Compound; Symmetry; Case; Method; Defect's deepest level, from the nearer band edge [eV]
ilmenite-type CuVO3; R-3; Sc on V's site; r²SCAN, against HSE06's band edges; 0.22